At the r2SCAN level, RhPtCu2 in R3m shows a unit cell volume (hexagonal axes, Z = 3) of 159.2 Å³. According to LDA, ScGaSb2Te6 in R3m, no. 160 has a volume of the conventional unit cell (hexagonal axes) of 872.2 Å³ and a number of formula units Z of 3. At the PET-MAD-S 1.6 (machine-learned potential) level, tin carbide (Sn7C) in P-43m, no. 215 shows a unit cell volume (Z = 1) of 235.9 Å³ and a volume per atom of 29.49 Å³. At the HSE06 level, silver indium aluminum oxide (Ag2InAlO4) in P-3m1, no. 164 shows a volume of the unit cell of 103.0 Å³ and a number of formula units Z of 1. At the r2SCAN+rVV10 level, indium selenide (In2Se3) in P-3m1, no. 164 shows a volume of the conventional unit cell of 129.3 Å³ and a number of atoms in the cell of 5. At the r2SCAN level, HfTiGe2C4 in P3m1, no. 156 shows a cell volume V of 106.4 Å³ and a number of formula units Z of 1. At the SevenNet-l3i5 (machine-learned potential) level, SnGeSiN4 in Pm shows a unit cell volume of 184.9 Å³, a number of atoms in the cell of 14 and a volume per atom of 13.21 Å³. At the MACE-MPA-0 (machine-learned potential) level, WC-type TaC in P-6m2, no. 187 shows a cell volume V of 23.20 Å³ and a number of formula units Z of 1.